Computed values

When PbRhLi₂ in F4̄3m is calculated with r²SCAN, the magnetic moment is 0.00 μB/formula unit.

We ran rev-vdW-DF2 on LiOH·H₂O in C2/m and found that its net magnetic moment is 0.00 μB/formula unit.

We ran r²SCAN on FeMnTiHf in F4̄3m and found that its net magnetic moment per formula unit is 2.9 μB.

We ran r²SCAN on Os₂K₂O₉ in P2₁ and found that its total spin moment is 0.00 μB/formula unit.

When CuRh₃Tm₂ in R3̄m is calculated with r²SCAN (remark: 4f moments left out), the net moment is 0.00 μB per formula unit.

When CoIn in Pm-3m is calculated with HSE06 (remark: another spin order may be lower), the magnetic moment per formula unit is 1.84 μB.

When Al₄Zn₃O₉ in C2/c is calculated with HSE06, the magnetic moment per formula unit is 0.00 μB.

When CaLa7Y4 in P-1 is calculated with r²SCAN, the total magnetic moment is 0.00 μB/formula unit.

When Bi₅Hf₃Cs in P6/mmm is calculated with r²SCAN, the total spin moment is 0.00 μB per formula unit.

We ran r2SCAN+rVV10 on AgMg2AlSe4 in I-42m and found that its total spin moment is 0.00 μB/formula unit.

We ran r2SCAN+rVV10 on Lu₄SbAs₃ in Pm3̄m and found that its net magnetic moment per formula unit is 0.00 μB.

We ran MVS on Sn₂InNi₉ in P4/mmm and found that its magnetic moment per formula unit is 1.14 μB.

When Nb₈Co₇YSr₁₆O₄₈ in Fm3̄m is calculated with r2SCAN+U, the total spin moment is 0.00 μB/formula unit.

When V₃Mn₄NaO₁₂ in Im3̄ is calculated with PBE+U (remark: another spin order may be lower), the magnetic moment per formula unit is 20.0 μB.

When Pd₃Cs₄Se₂Br₆ in C2/m is calculated with r2SCAN+rVV10, the magnetic moment is 0.00 μB/formula unit.

We ran WC on FeSc₂CaS₆ in R3̄ (remark: another spin order may be lower) and found that its total magnetic moment per formula unit is 1.91 μB.

We ran PBE on ReMoC in P6₃mc and found that its magnetic moment is 0.00 μB/formula unit.

When KPb5AlO12 in C2/m is calculated with r²SCAN, the net moment is 0.00 μB per formula unit.

We ran mBEEF on U₂Sb₂BiAs in P4̄m2 (remark: doubtful: the cells may be in different spin or electronic states, so their differences needn't come from the stated change; another spin order may be lower) and found that its net moment per formula unit is 3.82 μB.

When Ga₃PSe₃ in Pc is calculated with r²SCAN, the magnetic moment is 0.00 μB/formula unit.

When Ni₃Mn₉O₁₆ in C2 is calculated with PBE+U (remark: another spin order may be lower), the net magnetic moment per formula unit is 3.00 μB.

When Hg₂CaO₂ in C2/c is calculated with r²SCAN, the magnetic moment per formula unit is 0.00 μB.

We ran PBE on Fe3Co2Ni in P4/mmm and found that its magnetic moment per formula unit is 12.27 μB.

When Bi₄O₇ in P1̄ is calculated with HSE06+D3, the net magnetic moment per formula unit is 0.00 μB.

When RuCa₂LiO₆ in I4/m is calculated with PBEsol+SOC (remark: another spin order may be lower), the net moment per formula unit is 0.73 μB.

When V₂FeSe₅ in P1̄ is calculated with r2SCAN+rVV10 (remark: the magnetic order is undecided), the magnetic moment is 2.1 μB/formula unit.

When Pd₃Ni in P6₃/mmc is calculated with r²SCAN, the magnetic moment is 2.1 μB per formula unit.

We ran r²SCAN on Ru₂RhO₆ in Pbcn and found that its net moment per formula unit is 0.00 μB.

When Ta₂In₂O₅ in P2₁/c is calculated with r²SCAN, the magnetic moment per formula unit is 0.00 μB.

When IrRh₇Ni₄ in P1̄ is calculated with r²SCAN, the magnetic moment is 6.72 μB/formula unit.

We ran r2SCAN+rVV10 on SrCs₂ICl₃ in P4/nmm and found that its total magnetic moment is 0.00 μB per formula unit.

We ran HSE12 on CdI2-type CoBr₂ (remark: other calculations of this phase find no net moment) and found that its total spin moment per formula unit is 3.0 μB.